Computed values

According to r2SCAN+rVV10 with HSE06 band edges, hexagonal ZnO(10-10) covered by cubic ScN(100) has an E_v(ScN) - E_v(ZnO) of 1.77 eV and an E_c(ScN) - E_c(ZnO) of 0.18 eV.
According to r2SCAN+rVV10 with HSE06 band edges, tetragonal CsAuCl₃(001) covered by tetragonal Zr₃GeO₈(001) has an E_v(Zr₃GeO₈) - E_v(CsAuCl₃) of -2.24 eV and an E_c(Zr₃GeO₈) - E_c(CsAuCl₃) of 2.63 eV.
According to r2SCAN+rVV10 with HSE06 band edges, cubic CsHgF₃(110) covered by rhombohedral BiAlO₃(11-20) has an E_v(BiAlO₃) - E_v(CsHgF₃) of 0.932 eV and an E_c(BiAlO₃) - E_c(CsHgF₃) of 2.28 eV.
At the r2SCAN+rVV10 with HSE06 band edges level, hexagonal MoSe₂(0001) covered by tetragonal SnF₄(001) shows an E_v(SnF₄) - E_v(MoSe₂) of -5.60 eV and an E_c(SnF₄) - E_c(MoSe₂) of -1.46 eV.
According to r2SCAN+rVV10 with HSE06 band edges, rhombohedral Bi₂Se₃(0001) covered by trigonal MgI₂(0001) has an E_v(MgI₂) - E_v(Bi₂Se₃) of -0.937 eV and an E_c(MgI₂) - E_c(Bi₂Se₃) of 2.98 eV.
At the r2SCAN+rVV10 with HSE06 band edges level, cubic Si(110) covered by cubic Bi₂Sn₂O₇(110) shows an E_v(Bi₂Sn₂O₇) - E_v(Si) of -2.59 eV and an E_c(Bi₂Sn₂O₇) - E_c(Si) of -0.191 eV.
According to r2SCAN+rVV10 with HSE06 band edges, cubic GaP(110) covered by tetragonal RbAgO(110) has an E_v(RbAgO) - E_v(GaP) of -0.105 eV and an E_c(RbAgO) - E_c(GaP) of 0.564 eV.
At the r2SCAN+rVV10 with HSE06 band edges level, F-43m GaAs(111)B on P-3m1 CaZn2P2(0001) shows an E_v(GaAs) - E_v(CaZn₂P₂) of -0.218 eV and an E_c(GaAs) - E_c(CaZn₂P₂) of -0.409 eV.
At the r2SCAN+rVV10 with HSE06 band edges level, tetragonal CuInSe₂(110) covered by matlockite-type NdOCl(001) (remark: 4f levels left out) shows an E_v(NdOCl) - E_v(CuInSe₂) of -2.59 eV and an E_c(NdOCl) - E_c(CuInSe₂) of 2.61 eV.
According to r2SCAN+rVV10 with HSE06 band edges, P21/c XeF4(10-2) on Amm2 BaTiO3(010) has an E_v(XeF₄) - E_v(BaTiO₃) of -0.777 eV and an E_c(XeF₄) - E_c(BaTiO₃) of 0.355 eV.
According to hybrid DFT (HSE06), tetragonal AlInAs₂(100) [zincblende (110)] covered by cubic GaAs(110), lattice match 3 (remark: this method missed its lab check) has an E_v(GaAs) - E_v(AlInAs₂) of 0.14 eV and an E_c(GaAs) - E_c(AlInAs₂) of 0.06 eV.
According to r2SCAN+rVV10 with HSE06 band edges, cubic NbRuSb(100) covered by cubic SrS(100) has an E_v(SrS) - E_v(NbRuSb) of -2.57 eV and an E_c(SrS) - E_c(NbRuSb) of -0.145 eV.